DFT results

r2SCAN+rVV10 gives monoclinic RbPuSn2F8 (P2/m) an in-plane electron mass of 23 m_0, an electron effective mass for density of states calculations of 10 m_0, an effective density of states at the conduction band edge at room temperature of 8.3e+20 cm^-3, an energy of the next same-spin conduction band above the lowest conduction band of 0.30 eV, an energy offset to the CBM of the other spin channel of 0.57 eV and a density-of-states mass md* for holes of 22 m_0.
r2SCAN+rVV10 gives BiGaTe (Pm) an in-plane electron mass of 0.21 m_0, an electron effective mass for density of states calculations of 0.54 m_0, an effective density of states at the conduction band edge at room temperature of 1e+19 cm^-3, a spacing of the two lowest CBs of 0.02 eV, a hole mass of 0.64 m_0 and an in-plane hole effective mass m*h,∥ of 0.70 m_0.
r2SCAN+rVV10 predicts that GaUI4 (C2/m) has an in-plane electron mass of 0.80 m_0, an electron effective mass for density of states calculations of 1.1 m_0, an effective density of states at the conduction band edge at room temperature of 2.7e+19 cm^-3, an energy of the next same-spin conduction band above the lowest conduction band of 0.69 eV, an energy offset to the CBM of the other spin channel of 0.62 eV and a hole mass of 7.1 m_0.
r2SCAN+rVV10 predicts that triclinic C8H20Cu3N2O14P4 (P-1) has an in-plane electron mass of 7.2 m_0, an electron effective mass for density of states calculations of 8.5 m_0, an effective density of states at the conduction band edge at room temperature of 6.2e+20 cm^-3, an energy of the next same-spin conduction band above the lowest conduction band of 0.01 eV, an energy offset to the CBM of the other spin channel of 0.12 eV and a hole mass of 9.4 m_0.
r2SCAN+rVV10 gives monoclinic GeSiS3 (P21/c) an in-plane electron mass of 0.61 m_0, an electron effective mass for density of states calculations of 0.61 m_0, an effective density of states at the conduction band edge at room temperature of 1.2e+19 cm^-3, a spacing of the two lowest CBs of 0.63 eV, a hole mass of 1.9 m_0 and an in-plane hole effective mass m*h,∥ of 1.4 m_0.
r2SCAN+rVV10 predicts that triclinic CuSbS2 (P-1) has an in-plane electron mass of 0.42 m_0, an electron effective mass for density of states calculations of 0.80 m_0, an effective density of states at the conduction band edge at room temperature of 1.8e+19 cm^-3, a spacing of the two lowest CBs of 0.18 eV, a hole mass of 0.88 m_0 and an in-plane hole effective mass m*h,∥ of 0.69 m_0.
DFT-r2SCAN gives orthorhombic CsAlH2 (Cmcm) an in-plane electron mass of 0.22 m_0, an electron effective mass for density of states calculations of 0.54 m_0, an effective density of states at the conduction band edge at room temperature of 9.9e+18 cm^-3, a spacing of the two lowest CBs of 0.72 eV, a hole mass of 0.34 m_0 and an in-plane hole effective mass m*h,∥ of 0.23 m_0.
r2SCAN+rVV10 gives monoclinic YbGeBr4 (P2/m) an in-plane electron mass of 0.58 m_0, an electron effective mass for density of states calculations of 1.4 m_0, an effective density of states at the conduction band edge at room temperature of 4.4e+19 cm^-3, a spacing of the two lowest CBs of 0.64 eV, a hole mass of 33 m_0 and an in-plane hole effective mass m*h,∥ of 22 m_0.
r2SCAN+rVV10 gives monoclinic TlBrF2 (C2/m) an in-plane electron mass of 0.38 m_0, an electron effective mass for density of states calculations of 0.41 m_0, an effective density of states at the conduction band edge at room temperature of 6.6e+18 cm^-3, a spacing of the two lowest CBs of 1.63 eV, a hole mass of 1.9 m_0 and an in-plane hole effective mass m*h,∥ of 2.2 m_0.
r2SCAN+rVV10 predicts that RbH2SI (Pmma) has an in-plane electron mass of 0.47 m_0, an electron effective mass for density of states calculations of 0.44 m_0, an effective density of states at the conduction band edge at room temperature of 7.3e+18 cm^-3, a spacing of the two lowest CBs of 0.64 eV, a hole mass of 1.6 m_0 and an in-plane hole effective mass m*h,∥ of 2.3 m_0.
r2SCAN+rVV10 predicts that orthorhombic SrThBr6 (Pmma) has an in-plane electron mass of 13 m_0, an electron effective mass for density of states calculations of 7.8 m_0, an effective density of states at the conduction band edge at room temperature of 5.4e+20 cm^-3, a spacing of the two lowest CBs of 0.00 eV, a hole mass of 2.6 m_0 and an in-plane hole effective mass m*h,∥ of 1.9 m_0.
r2SCAN+rVV10 predicts that monoclinic YBiBr6 (C2) has an in-plane electron mass of 2.6 m_0, an electron effective mass for density of states calculations of 5.3 m_0, an effective density of states at the conduction band edge at room temperature of 3.1e+20 cm^-3, a spacing of the two lowest CBs of 0.04 eV, a hole mass of 2.0 m_0 and an in-plane hole effective mass m*h,∥ of 1.9 m_0.